Simulation summary

Calculations on MgO6Sc2V [P1] with r2SCAN+U yield a switching barrier upper bound of 131 meV/atom.
With r2SCAN meta-GGA, we obtain for Al2As3Ga [I-4m2] (+2.4% biaxial strain in (110), no Poisson relaxation) an energy relative to the unstrained cell of 13.22 meV/atom and a mean in-plane stress, positive in tension of 3.709 GPa.
Calculations on the (001) Al7GaN8 surface [Cm] (outermost layer GaAlN2, subsurface Al2N2, from the bulk band edges) with HSE06 hybrid DFT yield a surface ionization energy of 6.68 eV.
Calculations on AlGaSSe [P-3m1] with r2SCAN+D3(BJ) yield a hole mass (harmonic mean over directions) of 0.498 m_e.
Calculations on Au2CaGa4 [Pnma] with r2SCAN meta-GGA yield a resistivity times mean free path along worst axis of 35.5 ×10⁻¹⁶ Ω m².
With r2SCAN meta-GGA, we obtain for AlGaLaSnZn [P4mm] a formation energy of -0.43 eV per atom.
Calculations on electron carriers in GeIn2S4 [Pnma] with HSE06+SOC yield a Seebeck coefficient at 300 K (doping 1e+18 per cm³) of -335 μV/K, a Seebeck coefficient at 300 K (doping 1e+19 per cm³) of -153 μV/K and a Seebeck coefficient at 300 K (doping 1e+20 per cm³) of -43 μV/K.
With r2SCAN+rVV10, we obtain for CuHfInPd [F-43m] a volume of 16.6 Å³ per atom.
With r2SCAN meta-GGA, we obtain for InMgY [P-62m] an absorption of a small sphere in water (400 to 700 nm) of 16 μm²/μm³ and an absorption of a small sphere in water (700 to 1350 nm) of 3.5 μm²/μm³.
With r2SCAN meta-GGA, we obtain for C3In2Mn6 [P4_2/m] a formation energy of -0.03 eV per atom.
Calculations on the orthorhombic Cs2S(001)/orthorhombic CaSnO3(010) interface with r2SCAN+rVV10 with HSE06 band edges yield a valence offset (film less substrate) of 2.05 eV and a conduction offset (film less substrate) of 1.06 eV.
Calculations on MgNb2S4 [Pnnm] (absolute temperature 300 K) with r2SCAN meta-GGA yield a lattice thermal conductivity of 15 W/(m K), an isotopically pure lattice thermal conductivity of 15 W/(m K), a lattice thermal conductivity in 100 nm grains of 8.7 W/(m K), a lattice thermal diffusivity of 7.4 mm²/s, an isochoric heat capacity of 1.98 MJ/(m³ K) and a heat capacity weighted anharmonic linewidth percent of frequency of 0.64.
Calculations on As2BiCa4 [I-42d] with r2SCAN+rVV10 yield an electrons per atom (filled shells, As 4p) of 4.8 and a band centre from the Fermi level (filled shells, As 4p) of -1.34 eV.
Calculations on As4Hf2Ni2Pd2V [Pm] with r2SCAN meta-GGA yield a nearest neighbours (Ni–As) of 2.36 Å, a nearest neighbours (V–As) of 2.46 Å, a nearest neighbours (Pd–As) of 2.47 Å and a nearest neighbours (Hf–As) of 2.70 Å.
Calculations on NbO4Ti [Cmmm] with r2SCAN+U yield an elastic constant (C44) of 98.8 GPa, an elastic constant (C55) of 110 GPa and an elastic constant (C66) of 36.3 GPa.
With r2SCAN+rVV10 shifted to the HSE06 gap, we obtain for Zn2P2Se6 [C2/m] a refractive index at long wavelengths of 2.77, an electronic permittivity of 7.66, a refractive index at 589 nm of 3.01, a birefringence at long wavelengths of 0.487, a birefringence at 589 nm of 0.641 and an onset of direct absorption at 1 per μm of 2.77 eV.